Crystal; Space group; Case; Theory; Remark; Result
Mg2Mn2SiGe; Imma; -; DFT-LDA; not the ground state; "electronic DOS in a window of about ±0.4 eV centered on the Fermi energy 0.660 states/eV per atom; spin polarization P close to the Fermi level -11.74 %; maximum atom-resolved spin moment 2.744 Bohr magnetons"
CoVTa; No. 125; -; r2SCAN meta-GGA; -; electronic DOS in a window of about ±0.4 eV centered on the Fermi energy 1.021 states/eV per atom
Fe2MnSi; No. 225; Ti on the Fe site, substituted fraction x = 1/16; DFT (PBEsol); -; "electronic DOS in a window of about ±0.4 eV centered on the Fermi energy 0.894 states/eV per atom; spin polarization P close to the Fermi level 61.03 %; total magnetic moment per cell 25.36 Bohr magnetons; maximum atom-resolved spin moment 2.397 Bohr magnetons"
Zn3Ir6MoCr2; No. 65; -; r2SCAN meta-GGA; -; "electronic DOS in a window of about ±0.4 eV centered on the Fermi energy 0.578 states/eV per atom; highest Γ-point phonon frequency of the simulation cell 285.2 cm⁻¹; formation energy referenced to the P4/mmm phases of MoIr2Zn and CrIr2Zn 5.162 meV/atom"
InNi3; No. 194; -; AM05; -; "electronic DOS in a window of about ±0.4 eV centered on the Fermi energy 1.226 states/eV per atom; spin polarization P close to the Fermi level -18.88 %; maximum atom-resolved spin moment 0.167 Bohr magnetons"
CoIrHfSc; No. 216; neutral antisite Ir on the Hf sublattice, 32 atoms/cell; r2SCAN meta-GGA; -; "electronic DOS in a window of about ±0.4 eV centered on the Fermi energy 0.407 states/eV per atom; spin polarization P close to the Fermi level 29.90 %; total magnetic moment per cell 9.282 Bohr magnetons; maximum atom-resolved spin moment 1.590 Bohr magnetons"
Ni2AlCu3O6; No. 12; -; r2SCAN meta-GGA; -; "electronic DOS in a window of about ±0.4 eV centered on the Fermi energy 0.371 states/eV per atom; spin polarization P close to the Fermi level 83.19 %; highest Γ-point phonon frequency of the simulation cell 699.6 cm⁻¹; maximum atom-resolved spin moment 1.146 Bohr magnetons; formation energy referenced to the R-3m phases of CuNiO2 and CuAlO2 -0.564 meV/atom"
Ga3Zn3Zr2; No. 47; -; DFT (PBEsol); -; electronic DOS in a window of about ±0.4 eV centered on the Fermi energy 0.259 states/eV per atom
Mo3TaS4Te4; No. 6; Bi on the Te site (site 3 of 4), substituted fraction x = 1/8; rev-vdW-DF2; -; electronic DOS in a window of about ±0.4 eV centered on the Fermi energy 0.296 states/eV per atom
Ga3AlHf8N4; No. 166; -; r2SCAN meta-GGA; -; "electronic DOS in a window of about ±0.4 eV centered on the Fermi energy 0.320 states/eV per atom; formation energy referenced to the R-3m phases of Hf2GaN and Hf2AlN 4.258 meV/atom"
beta-W-type InNb3; -; vanadium on the Nb site, substituted fraction x = 1/24; BEEF-vdW; -; electronic DOS in a window of about ±0.4 eV centered on the Fermi energy 1.346 states/eV per atom
La3P2; C2/m; -; HSE06 hybrid DFT; -; electronic DOS in a window of about ±0.4 eV centered on the Fermi energy 0.571 states/eV per atom
La4Si2Sb; No. 122; -; TM; -; electronic DOS in a window of about ±0.4 eV centered on the Fermi energy 0.720 states/eV per atom
tungsten diarsenide; No. 12; Br on the As site (6-fold site), dopant: Br, 8.33%; r2SCAN+SOC; -; electronic DOS in a window of about ±0.4 eV centered on the Fermi energy 0.447 states/eV per atom
AgGaTe2; R3m; -; r2SCAN-L; -; electronic DOS in a window of about ±0.4 eV centered on the Fermi energy 0.258 states/eV per atom
Al3Cu5Pt4; No. 156; -; r2SCAN+rVV10; -; electronic DOS in a window of about ±0.4 eV centered on the Fermi energy 0.319 states/eV per atom